First-principles data

At the vdW-DF3-opt2 level, Pb₂TeI₂ (#164) shows a unit cell volume of 195.6 Å³, a number of formula units Z of 1 and a volume per atom of 39.11 Å³.

At the r2SCAN+U+rVV10 level, CsTl₂TiBr₆ (#12) shows a unit cell volume (Z = 2) of 721.4 Å³.

At the r²SCAN level, Ti₃Si₅ (#189) shows a unit cell volume (8 atoms) of 113.9 Å³.

According to r2SCAN+D3(BJ), Ag4CuIn (P4/mmm) has a unit cell volume of 100.8 Å³, a number of atoms in the cell of 6 and a volume per atom of 16.80 Å³.

At the CHGNet 0.3.0 (machine-learned potential) level, Fe₂Mo (#194) shows a unit cell volume (Z = 4) of 145.5 Å³ and a volume per atom of 12.12 Å³.

According to r2SCAN+D4, Al₄SbSiTe₃ (#156) has a unit cell volume (18 atoms) of 535.5 Å³.

At the PET-OMat-S (machine-learned potential) level, Cr₃MnO₈ (#8) shows a unit cell volume of 277.0 Å³ and a number of atoms in the cell of 24.

At the r²SCAN level, Al₄BN₅ (#160) shows a unit cell volume (hexagonal axes, 30 atoms) of 287.0 Å³ and a volume per atom of 9.567 Å³.